LaGaTe2 in P21/m
functional: r2SCAN+rVV10 with HSE06 band edges
n-type doping limit (E_CBM − EF): 0.49 eV